LaOS (I4/mmm, #139) | r²SCAN shifted to the HSE06 gap | long-wavelength limit of the optical refractive index n∞: 2.17 | electronic contribution to the dielectric constant: 4.72 | index of refraction at 589 nm: 2.24 | birefringence in the long-wavelength limit: 0.157 | Δn(589 nm): 0.177 | νd: 22
K2GeClBr5 (I4mm) | PBEsol | formation energy: -1.25 eV atom⁻¹